Simulation summary

Crystal & Space group & Method & Magnetic moment [μB/atom] \\
\hline
Li$_{13}$Ga$_{5}$ & Amm2 & DFT (PBE) & 0.0 \\
Li2ZnGa & F-43m & r2SCAN+rVV10 & 0.0 \\
ordered Rb$_{0.75}$K$_{1.25}$O & P$\bar{4}$3m & DFT (r2SCAN) & 0.0 \\
KNa$_{2}$BP$_{2}$ & I4/mmm & r2SCANh & 0.0 \\
Zr(BH4)4 & P-43m & r2SCAN+rVV10 & 0.0 \\
zircon-type YCrO$_{4}$ & - & PBE+U & 0.2 \\
ScZn$_{2}$Ga$_{3}$ & P4mm & DFT (r2SCAN) & 0.0 \\
LiLa$_{2}$VO$_{6}$ & P2$_{1}$/c & DFT (r2SCAN) & 0.0 \\
TaRu$_{2}$Zn & Fm$\bar{3}$m & DFT (r2SCAN) & 0.0 \\
Ti$_{3}$FeCo$_{2}$ & P4/mmm & DFT (r2SCAN) & 0.3 \\
MnBe2 & P63/mmc & DFT (r2SCAN) & 0.0 \\
Fe$_{6}$CoGa & P4/mmm & DFT (r2SCAN) & 2.2 \\
SrBi$_{5}$ & P4/mmm & DFT (r2SCAN) & 0.0 \\
K3BiOSe3 & R3m & DFT (r2SCAN) & 0.0 \\
K2PdBrF3 & Amm2 & r2SCAN+rVV10 & 0.0 \\
LiBe$_{4}$Al$_{3}$N$_{6}$ & P$\bar{3}$m1 & DFT (r2SCAN) & 0.0 \\